- GaGeSe [R3̄m], temperature: 600 K: r²SCAN+rVV10 κ_L along a 9.2 W/m-K, lattice contribution to the b-axis thermal conductivity 9.2 W/m-K, lattice thermal conductivity κ_l in the c direction 1.1 W/m-K
- NaZrInB [P3̄m1]: r²SCAN+rVV10 density 5.13 g/cm^3, E_hull (compound itself excluded from the hull) 102 meV atom⁻¹, E_coh 4.48 eV per atom, N(E_F) 0.44 per eV per atom
- a-Zn₀.₇Zr₀.₃O₀.₇₉N₀.₃₄/GaN heterojunction: r²SCAN with hybrid band edges (remark: a learned potential made the glass) valence band offset of GaN with respect to Zn₀.₇Zr₀.₃O₀.₇₉N₀.₃₄ 0.011 eV
- Bi₆GeSe₁₀ [R3̄m], n-type carriers: HSE06 + spin-orbit coupling Seebeck coefficient (1e+19 cm⁻³ doping, 900 K) -162 μV K⁻¹, Seebeck coefficient (1e+20 cm⁻³ doping, 900 K) -113 μV K⁻¹
- SrCa3O4 [Pm-3m]: r²SCAN Frohlich constant for electrons 2.60, electron polaron binding energy 171 meV, polaron effective mass m*_p (electron) 1.0 m_e, Fröhlich coupling constant α for holes 4.18, binding energy of the hole polaron 282 meV, hole-polaron mass m_pol 4.4 m_e
- YRh₂In₂ [P2₁/m]: r²SCAN width of the hyperbolic region 0.00 eV, avg. Im ε_inter for λ from 800 to 2500 nm 33
- Ga2Al2As3Sb [C2]: r²SCAN+rVV10 average electron effective mass 0.13 m_e
- A-type La₂O₃, biaxially strained by -2% in the (112̄0) plane: GGA-PBEsol total (electronic + ionic) dielectric constant 25 [experimental value: unstrained La2O3 (hexagonal, P-3m1): static permittivity 30]
- BaZnGa [C2/m]: r²SCAN elastic constant C46 5.5 GPa
- Rb₂KCrI₆ [R3̄]: r²SCAN+U+rVV10 opposite-spin valence band edge below the VBM 0.07 eV, fully spin-polarised energy range at the bottom of the conduction band 1.88 eV
- amorphous TeO2, Ti on Te's site, mean over sites: HSE (remark: this method missed its lab check; a learned potential made the glass; only 2 of 6 sites gave a value) vertical defect level above E_v, charge state -2 to -1 0.76 eV, E_CBM − ε_vert(-2→-1) 3.17 eV
- Ca2Zn3Ga [Cm]: r²SCAN elastic constant C44 35.2 GPa, elastic constant C55 33.0 GPa, elastic constant C66 36.9 GPa, elastic constant C15 -3.0 GPa, elastic constant C25 13.5 GPa, elastic constant C35 -2.0 GPa
- I4/mmm Li2CN2(100) on P312 SrGeTeO6(11-22): r²SCAN+rVV10 work of interfacial separation 0.96 J/m^2, d_min (film–substrate) 1.83 Å, interface dipole Δ -0.04 eV
- Ag₃Au₄Ge [I4/mmm]: r²SCAN avg. Im ε_inter for λ from 800 to 2500 nm 40
- Ag₂Sb [Fm3̄m]: BEEF-vdW atomic volume 25 Å^3/atom
- Pt2Sb [Cmc21]: r²SCAN ε_2^inter(3 eV) 16, ε_2^inter(5 eV) 8.9
- K₄Nb₂Si₈O₂₃ [P1̄]: HSE high-frequency relative permittivity 2.56, optical index n 1.60, linear birefringence 0.023, optical reflectivity at photon energies below E_g 0.053, α_el 43.7 Å³ per formula unit
- Pm3̄m ScPd₃(111) on Pm3̄m VRh₃(111): r²SCAN+rVV10 work of interfacial separation 4.57 J/m^2, d_min (film–substrate) 2.72 Å, work function of ScPd₃ minus that of VRh₃ -0.51 eV
- SrNbF₇ [P2₁/m]: r²SCAN atomic volume 13 Å^3/atom
- C₁₇H₉Cl₂NO₃Zn [P1̄]: r²SCAN+rVV10 shifted to the HSE06 gap calculated absorption onset energy minus bandgap 0.16 eV, lowest photon energy with direct absorption coefficient α_dir ≥ 10 μm⁻¹ 2.39 eV, direct absorption coefficient at 589 nm 0.00 per μm, maximum theoretical PV efficiency for a 0.5-micrometer-thick absorber (direct absorption only) 13.6 %
- Ru₂CoAl₄ [R3̄m]: MACE-MPA-0 (machine-learned potential) formation energy per atom -0.5 eV per atom
- Co₄Rh [I4/m]: PBEsol+DMFT maximum long-time d-shell magnetic moment in the paramagnetic phase 0.848 Bohr magnetons, largest instantaneous d-shell moment m_inst 1.670 Bohr magnetons, m*/m_band 2.347
- AgInSnS₄ [Imma], temperature: 300 K: r²SCAN phonon thermal conductivity (κ_ph) 2.2 W/m-K, isotopically pure lattice thermal conductivity 2.2 W/m-K, κ_lat (grain size 100 nm) 1.4 W/m-K, thermal diffusivity due to phonons 1.3 mm²/s, volumetric specific heat at constant volume 1.69 MJ/(m³ K), C_v-weighted anharmonic phonon linewidth as % of frequency 3.0
- CaFeIrP₂ [I4̄m2]: r²SCAN calculated band gap in the presence of spin-orbit coupling 0.00 eV